DFT results

Task: estimate the r2SCAN result for SrAu4 (I4/mmm, tetragonal).
Answer: ħω_p 5.12 eV, rms electron group velocity at EF 9.12 ×10⁵ m/s, bulk resistivity × electron mean free path 17.5 ×10⁻¹⁶ Ω m², plasma frequency along the direction where it is lowest 5.02 eV, maximum plasma energy ħω_p 5.31 eV and resistivity scaling figure of merit ρλ for the best axis 17.4 ×10⁻¹⁶ Ω m²

Task: estimate the r2SCAN result for La5Ir2AgIn2 (P4/mbm).
Answer: ħω_p 2.29 eV, rms electron group velocity at EF 3.25 ×10⁵ m/s, bulk resistivity × electron mean free path 36.2 ×10⁻¹⁶ Ω m², plasma frequency along the direction where it is lowest 1.58 eV, maximum plasma energy ħω_p 3.28 eV and resistivity scaling figure of merit ρλ for the best axis 20.2 ×10⁻¹⁶ Ω m²

Q: What does r2SCAN give for Ba2Mg5In3 (P-4m2, tetragonal)?
A: The ħω_p is 4.06 eV, the rms electron group velocity at EF is 5.96 ×10⁵ m/s, the bulk resistivity × electron mean free path is 18.9 ×10⁻¹⁶ Ω m², the plasma frequency along the direction where it is lowest is 2.97 eV, the maximum plasma energy ħω_p is 4.50 eV and the resistivity scaling figure of merit ρλ for the best axis is 15.4 ×10⁻¹⁶ Ω m².

Task: estimate the r2SCAN result for La3Ag2Zn7 (R-3m).
Answer: ħω_p 3.56 eV, rms electron group velocity at EF 4.17 ×10⁵ m/s, bulk resistivity × electron mean free path 17.1 ×10⁻¹⁶ Ω m², plasma frequency along the direction where it is lowest 3.44 eV, maximum plasma energy ħω_p 3.63 eV and resistivity scaling figure of merit ρλ for the best axis 16.7 ×10⁻¹⁶ Ω m²

Q: What does r2SCAN give for NbCoRh2 (P4/mmm, tetragonal)?
A: The ħω_p is 3.93 eV, the rms electron group velocity at EF is 4.70 ×10⁵ m/s, the bulk resistivity × electron mean free path is 16.9 ×10⁻¹⁶ Ω m², the plasma frequency along the direction where it is lowest is 3.72 eV, the maximum plasma energy ħω_p is 4.30 eV and the resistivity scaling figure of merit ρλ for the best axis is 13.3 ×10⁻¹⁶ Ω m².

Task: estimate the r2SCAN result for BaPdAuGa2 (P4/nmm, tetragonal).
Answer: ħω_p 4.40 eV, rms electron group velocity at EF 6.14 ×10⁵ m/s, bulk resistivity × electron mean free path 16.2 ×10⁻¹⁶ Ω m², plasma frequency along the direction where it is lowest 2.80 eV, maximum plasma energy ħω_p 5.01 eV and resistivity scaling figure of merit ρλ for the best axis 12.5 ×10⁻¹⁶ Ω m²

Task: estimate the r2SCAN+rVV10 result for Ni5AsSe2 (I4/mmm).
Answer: ħω_p 3.52 eV, rms electron group velocity at EF 3.14 ×10⁵ m/s, bulk resistivity × electron mean free path 14.1 ×10⁻¹⁶ Ω m², plasma frequency along the direction where it is lowest 1.48 eV, maximum plasma energy ħω_p 4.19 eV and resistivity scaling figure of merit ρλ for the best axis 10.2 ×10⁻¹⁶ Ω m²

Q: What does r2SCAN give for AgAu5Zn4 (P4/mmm)?
A: The ħω_p is 8.33 eV, the rms electron group velocity at EF is 13.2 ×10⁵ m/s, the bulk resistivity × electron mean free path is 9.61 ×10⁻¹⁶ Ω m², the plasma frequency along the direction where it is lowest is 7.65 eV, the maximum plasma energy ħω_p is 8.64 eV and the resistivity scaling figure of merit ρλ for the best axis is 8.74 ×10⁻¹⁶ Ω m².

Task: estimate the r2SCAN result for Hf3ZrBN3 (Pm-3m, cubic).
Answer: ħω_p 5.66 eV, rms electron group velocity at EF 7.50 ×10⁵ m/s and bulk resistivity × electron mean free path 12.1 ×10⁻¹⁶ Ω m²

Q: What does r2SCAN give for CaIr6Ge3Si (P-6m2, hexagonal)?
A: The ħω_p is 3.41 eV, the rms electron group velocity at EF is 4.70 ×10⁵ m/s, the bulk resistivity × electron mean free path is 20.9 ×10⁻¹⁶ Ω m², the plasma frequency along the direction where it is lowest is 3.35 eV, the maximum plasma energy ħω_p is 3.44 eV and the resistivity scaling figure of merit ρλ for the best axis is 20.2 ×10⁻¹⁶ Ω m².

Q: What does r2SCAN give for Ag5SiS4 (Pmmn, orthorhombic)?
A: The ħω_p is 2.08 eV, the rms electron group velocity at EF is 3.92 ×10⁵ m/s, the bulk resistivity × electron mean free path is 46.4 ×10⁻¹⁶ Ω m², the plasma frequency along the direction where it is lowest is 1.13 eV, the maximum plasma energy ħω_p is 2.92 eV and the resistivity scaling figure of merit ρλ for the best axis is 25.0 ×10⁻¹⁶ Ω m².

Task: estimate the r2SCAN result for Li2ZnSn2 (I4_1/amd, tetragonal).
Answer: ħω_p 1.92 eV, rms electron group velocity at EF 5.85 ×10⁵ m/s, bulk resistivity × electron mean free path 85.5 ×10⁻¹⁶ Ω m², plasma frequency along the direction where it is lowest 1.83 eV, maximum plasma energy ħω_p 1.96 eV and resistivity scaling figure of merit ρλ for the best axis 85.4 ×10⁻¹⁶ Ω m²

Q: What does r2SCAN give for Mg3Rh4Ga (R-3m, rhombohedral)?
A: The ħω_p is 6.08 eV, the rms electron group velocity at EF is 7.24 ×10⁵ m/s, the bulk resistivity × electron mean free path is 9.88 ×10⁻¹⁶ Ω m², the plasma frequency along the direction where it is lowest is 6.07 eV, the maximum plasma energy ħω_p is 6.11 eV and the resistivity scaling figure of merit ρλ for the best axis is 9.68 ×10⁻¹⁶ Ω m².

Task: estimate the r2SCAN result for YCuIn4 (Cmcm).
Answer: ħω_p 4.57 eV, rms electron group velocity at EF 6.87 ×10⁵ m/s, bulk resistivity × electron mean free path 17.5 ×10⁻¹⁶ Ω m², plasma frequency along the direction where it is lowest 4.27 eV, maximum plasma energy ħω_p 4.86 eV and resistivity scaling figure of merit ρλ for the best axis 16.3 ×10⁻¹⁶ Ω m²

Q: What does r2SCAN give for HfNi2ZnAl4 (I4/mmm)?
A: The ħω_p is 4.63 eV, the rms electron group velocity at EF is 5.59 ×10⁵ m/s, the bulk resistivity × electron mean free path is 13.2 ×10⁻¹⁶ Ω m², the plasma frequency along the direction where it is lowest is 3.69 eV, the maximum plasma energy ħω_p is 5.04 eV and the resistivity scaling figure of merit ρλ for the best axis is 10.9 ×10⁻¹⁶ Ω m².

Task: estimate the r2SCAN result for SrMnCoAs2 (I-4m2, tetragonal).
Answer: ħω_p 0.66 eV, rms electron group velocity at EF 1.62 ×10⁵ m/s, bulk resistivity × electron mean free path 222 ×10⁻¹⁶ Ω m², plasma frequency along the direction where it is lowest 0.59 eV, maximum plasma energy ħω_p 0.78 eV and resistivity scaling figure of merit ρλ for the best axis 209 ×10⁻¹⁶ Ω m²

Q: What does r2SCAN+rVV10 give for MgZnBi (C2/m, monoclinic)?
A: The ħω_p is 3.25 eV, the rms electron group velocity at EF is 7.11 ×10⁵ m/s, the bulk resistivity × electron mean free path is 35.8 ×10⁻¹⁶ Ω m², the plasma frequency along the direction where it is lowest is 2.62 eV, the maximum plasma energy ħω_p is 3.94 eV and the resistivity scaling figure of merit ρλ for the best axis is 25.9 ×10⁻¹⁶ Ω m².

Q: What does r2SCAN+rVV10 give for LaBi2 (Cmmm, orthorhombic)?
A: The ħω_p is 4.49 eV, the rms electron group velocity at EF is 7.60 ×10⁵ m/s, the bulk resistivity × electron mean free path is 20.3 ×10⁻¹⁶ Ω m², the plasma frequency along the direction where it is lowest is 3.06 eV, the maximum plasma energy ħω_p is 5.63 eV and the resistivity scaling figure of merit ρλ for the best axis is 13.8 ×10⁻¹⁶ Ω m².

Q: What does r2SCAN give for Y3AgIn3 (C2/m, monoclinic)?
A: The ħω_p is 2.35 eV, the rms electron group velocity at EF is 3.06 ×10⁵ m/s, the bulk resistivity × electron mean free path is 30.6 ×10⁻¹⁶ Ω m², the plasma frequency along the direction where it is lowest is 1.87 eV, the maximum plasma energy ħω_p is 2.94 eV and the resistivity scaling figure of merit ρλ for the best axis is 21.9 ×10⁻¹⁶ Ω m².

Q: What does r2SCAN give for Au3In2Sb (Cmcm, orthorhombic)?
A: The ħω_p is 5.32 eV, the rms electron group velocity at EF is 9.00 ×10⁵ m/s, the bulk resistivity × electron mean free path is 16.5 ×10⁻¹⁶ Ω m², the plasma frequency along the direction where it is lowest is 5.07 eV, the maximum plasma energy ħω_p is 5.57 eV and the resistivity scaling figure of merit ρλ for the best axis is 14.5 ×10⁻¹⁶ Ω m².

Task: estimate the r2SCAN result for Y3Rh4B4C3 (I4/mmm, tetragonal).
Answer: ħω_p 4.63 eV, rms electron group velocity at EF 5.73 ×10⁵ m/s, bulk resistivity × electron mean free path 13.8 ×10⁻¹⁶ Ω m², plasma frequency along the direction where it is lowest 3.24 eV, maximum plasma energy ħω_p 5.19 eV and resistivity scaling figure of merit ρλ for the best axis 11.1 ×10⁻¹⁶ Ω m²

Q: What does r2SCAN give for MnIr2Zn (Fm-3m, cubic)?
A: The ħω_p is 4.20 eV, the rms electron group velocity at EF is 4.17 ×10⁵ m/s and the bulk resistivity × electron mean free path is 12.4 ×10⁻¹⁶ Ω m².

Q: What does r2SCAN give for osmium disilicide (C2/m, monoclinic)?
A: The ħω_p is 1.05 eV, the rms electron group velocity at EF is 2.47 ×10⁵ m/s, the bulk resistivity × electron mean free path is 116 ×10⁻¹⁶ Ω m², the plasma frequency along the direction where it is lowest is 0.70 eV, the maximum plasma energy ħω_p is 1.42 eV and the resistivity scaling figure of merit ρλ for the best axis is 67.4 ×10⁻¹⁶ Ω m².

Q: What does r2SCAN give for Mg5AgIn2Ga2 (P4/mbm, tetragonal)?
A: The ħω_p is 5.14 eV, the rms electron group velocity at EF is 8.18 ×10⁵ m/s, the bulk resistivity × electron mean free path is 16.4 ×10⁻¹⁶ Ω m², the plasma frequency along the direction where it is lowest is 4.49 eV, the maximum plasma energy ħω_p is 6.23 eV and the resistivity scaling figure of merit ρλ for the best axis is 11.7 ×10⁻¹⁶ Ω m².

Task: estimate the r2SCAN result for Sr2NiPdIn4 (Amm2).
Answer: ħω_p 3.89 eV, rms electron group velocity at EF 5.83 ×10⁵ m/s, bulk resistivity × electron mean free path 20.4 ×10⁻¹⁶ Ω m², plasma frequency along the direction where it is lowest 3.44 eV, maximum plasma energy ħω_p 4.14 eV and resistivity scaling figure of merit ρλ for the best axis 18.7 ×10⁻¹⁶ Ω m²

Task: estimate the r2SCAN result for La6Si2Bi (Immm, orthorhombic).
Answer: ħω_p 1.62 eV, rms electron group velocity at EF 2.15 ×10⁵ m/s, bulk resistivity × electron mean free path 43.3 ×10⁻¹⁶ Ω m², plasma frequency along the direction where it is lowest 1.55 eV, maximum plasma energy ħω_p 1.68 eV and resistivity scaling figure of merit ρλ for the best axis 40.4 ×10⁻¹⁶ Ω m²

Task: estimate the r2SCAN result for YCu2AlGe (I4mm, tetragonal).
Answer: ħω_p 5.85 eV, rms electron group velocity at EF 8.54 ×10⁵ m/s, bulk resistivity × electron mean free path 12.7 ×10⁻¹⁶ Ω m², plasma frequency along the direction where it is lowest 5.33 eV, maximum plasma energy ħω_p 6.77 eV and resistivity scaling figure of merit ρλ for the best axis 9.69 ×10⁻¹⁶ Ω m²

Q: What does r2SCAN give for ytterbium tetraboride (P4/mbm, tetragonal)?
A: The ħω_p is 1.60 eV, the rms electron group velocity at EF is 1.58 ×10⁵ m/s, the bulk resistivity × electron mean free path is 37.3 ×10⁻¹⁶ Ω m², the plasma frequency along the direction where it is lowest is 1.56 eV, the maximum plasma energy ħω_p is 1.62 eV and the resistivity scaling figure of merit ρλ for the best axis is 32.5 ×10⁻¹⁶ Ω m².

Q: What does r2SCAN give for BaPdZnSn2 (I-4m2, tetragonal)?
A: The ħω_p is 4.80 eV, the rms electron group velocity at EF is 7.77 ×10⁵ m/s, the bulk resistivity × electron mean free path is 16.9 ×10⁻¹⁶ Ω m², the plasma frequency along the direction where it is lowest is 4.64 eV, the maximum plasma energy ħω_p is 5.10 eV and the resistivity scaling figure of merit ρλ for the best axis is 16.8 ×10⁻¹⁶ Ω m².

Task: estimate the r2SCAN result for Cr5SiB2 (I4/mcm).
Answer: ħω_p 1.86 eV, rms electron group velocity at EF 2.04 ×10⁵ m/s, bulk resistivity × electron mean free path 31.1 ×10⁻¹⁶ Ω m², plasma frequency along the direction where it is lowest 1.32 eV, maximum plasma energy ħω_p 2.08 eV and resistivity scaling figure of merit ρλ for the best axis 25.3 ×10⁻¹⁶ Ω m²

Task: estimate the r2SCAN result for Sc2ZnIn2 (Amm2, orthorhombic).
Answer: ħω_p 4.09 eV, rms electron group velocity at EF 5.08 ×10⁵ m/s, bulk resistivity × electron mean free path 16.1 ×10⁻¹⁶ Ω m², plasma frequency along the direction where it is lowest 3.34 eV, maximum plasma energy ħω_p 5.19 eV and resistivity scaling figure of merit ρλ for the best axis 11.7 ×10⁻¹⁶ Ω m²

Q: What does r2SCAN give for Ti6FeNi (I4/mmm)?
A: The ħω_p is 2.47 eV, the rms electron group velocity at EF is 1.97 ×10⁵ m/s, the bulk resistivity × electron mean free path is 17.4 ×10⁻¹⁶ Ω m², the plasma frequency along the direction where it is lowest is 1.94 eV, the maximum plasma energy ħω_p is 2.70 eV and the resistivity scaling figure of merit ρλ for the best axis is 15.1 ×10⁻¹⁶ Ω m².